V-Pt compound V₇Pt (I4/mmm) by DFT-r2SCAN -> formation energy per atom -0.27 eV atom⁻¹
ScRhCuSi₂ (scandium rhodium copper silicide) (I-4m2) by DFT-r2SCAN -> formation energy per atom -0.76 eV atom⁻¹
ZnIn₂SnAs₄ (zinc indium tin arsenide) (I-42m) by vdW-DF3-opt1 -> formation energy per atom -0.20 eV atom⁻¹
Mg2Hg2TeSe3 (Cm) by DFT-PBEsol -> formation energy per atom -0.63 eV atom⁻¹